DFT results

Co4Ge6Zn [I-42m, No. 121] / DFT-r2SCAN / bulk modulus: 145 GPa
MnNb6Ru5 [Immm, No. 71] / DFT-r2SCAN / mean Bader charge (Nb): 1.03 e / mean Bader charge (Mn): -0.33 e / mean Bader charge (Ru): -1.17 e
Al2YZr2 [P4/mbm, No. 127] / DFT-r2SCAN / field gradient Vzz (Y): 9.88 ×10²¹ V/m² / field gradient's asymmetry (Y): 0.00 / field gradient Vzz (Zr): -12.3 ×10²¹ V/m² / field gradient's asymmetry (Zr): 0.57 / quadrupole coupling size (Zr): 52.1 MHz / highest NQR line (Zr): 14.8 MHz
Mg3AgZn2 [P4/mmm] / DFT-r2SCAN / states at the Fermi level per eV per atom of its element (Ag 4d): 0.024 / states at the Fermi level per eV per atom of its element (Zn 3d): 0.004
CuNbO8P2 [P21/m, No. 11] / DFT-r2SCAN / shear modulus: 31.2 GPa / Young's modulus: 74.2 GPa / Poisson ratio: 0.19 / density: 3.84 g/cm³ / hydrostatic bulk modulus: 39.5 GPa / universal anisotropy index: 1.4
Sr3InP3 [Cmce] / r2SCAN+rVV10 / energy above hull: 48 meV/atom / cohesive energy: 3.85 eV/atom / density: 3.95 g/cm³; vs lab value: Sr3InP3 (orthorhombic, Pnma): density 4.06 g/cm³ (X-ray density)
Ga3MgRh4Sr2 [P-4m2, No. 115] / DFT-r2SCAN / width of hyperbolic range: 0.00 eV / mean interband ε2 from 800 to 2500 nm: 41
La4O7Se3Si2 [I41/amd, No. 141], F incorporated on the Se sublattice, site 4a at 0 0.75 0.12, in the growth that favours it most / r2SCAN with HSE06 band edges / formation energy with Fermi level in mid gap: 0.37 eV
Cl8Fe2SrTl [C2/m, No. 12] / r2SCAN+U+rVV10 / volume: 29 Å³/atom
AsS3Si [C2/m, No. 12] / r2SCAN+rVV10 / electron mass (at 3° from a): 0.34 m_e / electron mass (along b): 2.9 m_e / electron mass (at 3° from the normal to the ab plane): 3.4 m_e
CuLiO4Sb [Imma, No. 74] / DFT-HSE06 / calculated least direct gap: 3.39 eV / calculated band gap with spin-orbit coupling: 3.33 eV
Al2Ba3S6 [C2/c, No. 15] / r2SCAN+rVV10 / energy above hull: 3 meV/atom / cohesive energy: 4.99 eV/atom / density: 3.72 g/cm³
CuPdPt2 [Imma, No. 74] / DFT-r2SCAN / quadrupole coupling size (Cu): 6.35 MHz / highest NQR line (Cu): 3.39 MHz
NiRh5Se8 [F-43m, No. 216] / DFT-r2SCAN (remark: elastically unstable) / density: 7.46 g/cm³
Nb2Pt [I4/mcm], at 9 GPa / DFT-PBEsol / lowest optical phonon at the zone centre (negative if imaginary): 88.55 cm⁻¹
HfSnSe2Te2 [P3m1] / LDA (VWN) / density of states within about 0.2 eV of the Fermi level: 0.242 states/eV per atom
Y3Mg4Ni4 [Immm] / DFT-r2SCAN / unscreened plasma energy of free electrons: 3.45 eV / least unscreened plasma energy over polarisations: 2.73 eV / lowest plasmon: 11.98 eV / plasmonic quality −ε1/ε2 at 633 nm: 0.54 / sunlight absorbed by an opaque piece: 33 % / daylight through a 10 nm film: 26 %
As2BaP [C2/m, No. 12], electron transport / HSE06+SOC / Seebeck coefficient at 600 K (doping 1e+18 per cm³): -516 μV/K / Seebeck coefficient at 600 K (doping 1e+19 per cm³): -319 μV/K / Seebeck coefficient at 600 K (doping 1e+20 per cm³): -138 μV/K / Seebeck coefficient at 600 K (doping 1e+21 per cm³): -62 μV/K
Ga2Sc2Zr [P4/mbm, No. 127] / DFT-r2SCAN / magnetisation: 0.23 T / spin polarisation at Fermi level: -3 %
Y2Au4Ga3Al [P-4m2] / DFT-r2SCAN / nearest neighbours (Au–Ga): 2.46 Å / nearest neighbours (Au–Al): 2.57 Å / nearest neighbours (Y–Ga): 3.24 Å
CuInS4Ti [Imma, No. 74] / r2SCAN+SOC (remark: The undoped crystal's own electrons and holes change the coefficient by 10 μV/K or more up to 10¹⁹ per cm³ at 300 K, up to 10²⁰ at 600 K and up to 10²¹ at 900 K, and the second set's often at heavier doping and lower temperature too. Those values hang on the gap, and on giving electrons and holes the same relaxation time. r2SCAN can close a real gap. HSE06 gives these bands a gap of 0.58 eV) / undoped Seebeck coefficient (300 K): 27 μV/K / undoped Seebeck coefficient (600 K): 14 μV/K / undoped Seebeck coefficient (900 K): 14 μV/K
Ca3Fe3N5 [P-1, No. 2] / DFT-r2SCAN / gap slope with pressure: -19.5 meV/GPa / calculated gap slope with log volume: 2.12 eV / calculated least direct gap slope with log volume: 2.06 eV / log moment slope with log volume: 0.54 / hydrostatic bulk modulus: 109 GPa
YNi2Ge [R-3m] / DFT-r2SCAN / field gradient Vzz (Y): -8.07 ×10²¹ V/m² / field gradient's asymmetry (Y): 0.00 / field gradient Vzz (Ni): 4.15 ×10²¹ V/m² / field gradient's asymmetry (Ni): 0.00 / quadrupole coupling size (Ni): 16.3 MHz / highest NQR line (Ni): 8.13 MHz
trigonal antimony triiodide / r2SCAN+rVV10 and r2SCAN / strongest infrared line: 83 cm-1 / strongest infrared line's intensity: 496 km/mol / total infrared intensity: 842 km/mol / highest polar longitudinal frequency: 180 cm-1